First-principles data

Compound, Space group, Theory, Shortest Zr–S distance [Å], Shortest Zr–Te distance [Å]
Zr3Te2S4, P3m1, r²SCAN+rVV10, 2.54, 2.90